Calculated properties

| Compound | Space group | Case | Functional | Unpaired electron count at charge +1 | Unpaired electron count at charge 0 | Unpaired electron count at charge -1 |
|---|---|---|---|---|---|---|
| Ca4P6O19 | P-1 | N replacing O, atomic position 2i: 0.39, 0.73, 0.72 | r2SCAN with HSE06 band edges | 0.00 | 1 | 0.00 |